LAK run on AcLaTl2Se2S2 [P2/m] (remark: doubtful: it includes the strain energy of another functional's geometry) finished: mixing energy relative to AcLaTl2Se4 and AcLaTl2S4 in the P2/m structure = 4.188 meV atom⁻¹